According to WC, the (11-20) facet of trigonal NbTi<sub>2</sub>SiC<sub>4</sub> (space group P3m1) (8.1 Å thick layer) (remark: doubtful: it includes the strain energy of another functional's geometry) has a surface energy per unit area of 2.01 J/m^2.

According to r²SCAN, rhombohedral intermetallic Sc<sub>4</sub>RhCo<sub>2</sub>Ag (space group R-3m) has a ΔH<sub>f</sub> of -0.42 eV atom⁻¹.

According to r²SCAN, tetragonal intermetallic Zr<sub>7</sub>Zn (space group P4/mmm) has a mean atoms-in-molecules (AIM) basin volume for Zr of 21.8 Å3 and a mean atoms-in-molecules (AIM) basin volume for Zn of 23.3 Å3.

According to r²SCAN, ZnTiN2 (space group Pna21) has a NLO coefficient d<sub>powder</sub> of 24.9 pm/V, a d<sub>max</sub> for E(2ω) ∥ E(ω) of 43.0 pm/V and a nonlinear optical Miller delta δ<sub>M</sub> of 0.102 pm/V.

According to Boltzmann equation in the hybrid HSE06, monoclinic Mg<sub>3</sub>Se<sub>2</sub>S (space group Cc) (temperature: 300) has an average κ<sub>L</sub> at 300 K (HSE06, BTE) of 12.32 W m-1 K-1, a lowest directional lattice thermal conductivity at 300 K from the Boltzmann transport equation with HSE06 of 11.07 W m-1 K-1, a ratio of maximum to minimum directional lattice thermal conductivity at 300 K from the Boltzmann transport equation with HSE06 of 1.22 and an avg. phonon linewidth/frequency (300 K, BTE, HSE06) of 0.78 %.

At the r2SCAN+U level, monoclinic Ho<sub>2</sub>NiB<sub>4</sub>O<sub>10</sub> (space group P2<sub>1</sub>/c) (600 K) shows an a-axis lattice thermal conductivity of 5.3 W m-1 K-1, a phonon thermal conductivity along b of 5.2 W m-1 K-1 and a κ<sub>L</sub>,c of 5.7 W m-1 K-1.

At the r²SCAN level, cubic cobalt gallium boride (Co<sub>21</sub>Ga<sub>2</sub>B<sub>6</sub>) (space group Fm-3m) (300 K) (remark: metallic, and in good metals electrons carry most of the heat; the lattice part leaves out scattering by electrons, so may be too high) shows a κ<sub>ph</sub> of 4.1 W m-1 K-1, a lattice thermal conductivity without isotope scattering of 4.3 W m-1 K-1, a lattice thermal conductivity κ<sub>L</sub> for 100 nm grains of 3.1 W m-1 K-1, a lattice thermal diffusivity of 1.1 mm²/s, a heat capacity at constant volume (C<sub>v</sub>) of 3.66 MJ/(m³ K) and a heat-capacity-weighted phonon–phonon linewidth in per cent of frequency of 1.3.

According to r2SCAN+U, monoclinic K<sub>2</sub>Cu<sub>3</sub>Zn(PO<sub>4</sub>)<sub>3</sub>F (space group P2<sub>1</sub>/m) has a closest P–O contact distance of 1.52 Å, a closest Cu–O contact distance of 1.90 Å, a closest Zn–O contact distance of 1.93 Å, a closest Cu–F contact distance of 1.94 Å, a closest K–F contact distance of 2.68 Å and a closest K–O contact distance of 2.76 Å.

According to r²SCAN, HfTa4Nb5 (space group P4/mmm) has a N(E<sub>F</sub>) with SOC of 1.41 per eV per atom and a cohesive energy E<sub>c</sub> including the spin-orbit interaction of 6.75 eV atom⁻¹.

According to r²SCAN, orthorhombic CdGaON (space group Pca2<sub>1</sub>) has a Fröhlich polaron binding energy E<sub>p</sub> (hole) of 97 meV and a Fröhlich binding energy for electrons of 31 meV.

At the r²SCAN level, tetragonal intermetallic Co<sub>3</sub>Rh<sub>4</sub> (space group I4/mmm) shows a L* of 86, a redness (a*) of 1, a CIELAB yellow-blue coordinate b* of 2 and a CIE 1976 a,b chroma of 2.

According to r²SCAN, ABW-type LiZnPO<sub>4</sub>·H<sub>2</sub>O has a NLO coefficient d<sub>powder</sub> of 0.45 pm/V, a d<sub>max</sub> for E(2ω) ∥ E(ω) of 0.97 pm/V and a nonlinear optical Miller delta δ<sub>M</sub> of 0.144 pm/V.

According to r2SCAN+SOC, trigonal cesium scandium vanadium iodide (CsScVI<sub>6</sub>) (space group P312) has a m<sub>orb</sub>(V) for M ∥ c of 0.016 Bohr magnetons and an orbital moment μ<sub>L</sub> of V with magnetisation parallel to [1 −1 0] of 0.014 Bohr magnetons.

At the r2SCAN+rVV10 level, the tetragonal Y<sub>2</sub>Ge<sub>2</sub>O<sub>7</sub>(001)/rhombohedral TeO<sub>3</sub>(10-11) interface shows a shortest nearest-neighbour distance across the interface of 1.88 Å.

According to HSE, orthorhombic barium zinc oxide (Ba<sub>3</sub>ZnO<sub>4</sub>) (space group Pmm2) has a calculated smallest valence-to-conduction band separation at the same k-point of 2.60 eV.

According to a switching path (energies and Berry phases in r2SCAN+U), ZnMnTi2O6 (space group R3) has an intrinsic coercive field of 170.8 MV/cm.